Simulation summary

At the Boltzmann equation in r²SCAN+U, with Ra's mass set to 40.1 level, RaCu<sub>2</sub>O<sub>3</sub> (radium copper oxide) in Cmmm (temperature: 300, mass of: Ra, mass: 40.1) shows a mean width of the phonons, as a share of their frequency, at 300 K by the Boltzmann equation in r2SCAN+U, with one element's mass changed of 2.12 %, a share of the lattice thermal conductivity that is tunnelling between modes at 300 K by the Boltzmann equation in r2SCAN+U, with one element's mass changed of 3.34 %, a share of the heat-carrying phonons' scattering that is by four-phonon collisions at 300 K by the Boltzmann equation in r2SCAN+U, with one element's mass changed of 10.1 % and a free path beyond which half of the heat is carried at 300 K by the Boltzmann equation in r2SCAN+U, with one element's mass changed of 17.8 nm.